First-principles data

## Lu₂MgS₄ thiospinel
r²SCAN results
maximum phonon frequency ω_max at the Gamma point (no NAC): 346 cm-1
ratio of strongest-line to total infrared intensity (I_max/I_tot): 59 %
IIR of the most intense line: 1816 km/mol per formula unit
summed intensity of all IR-active modes per unit volume: 18.91 km/mol per Å³
strongest IR peak wavenumber: 190 cm-1

## wolframite-type ScTaO4 (space group P2/c)
r²SCAN results
maximum phonon frequency ω_max at the Gamma point (no NAC): 831 cm-1
frequency of the most intense Raman mode in the 700–1400 cm⁻¹ range: 831 cm-1
absolute Raman efficiency of the dominant line in the 700–1400 cm⁻¹ window: 104.0 10⁻⁹ per cm and steradian
area of the dominant Raman band in the 700–1400 cm⁻¹ window normalised to the whole-spectrum area: 10 %
total Raman dS/dΩ (non-LO modes, 700–1400 cm⁻¹): 104.0 10⁻⁹ per cm and steradian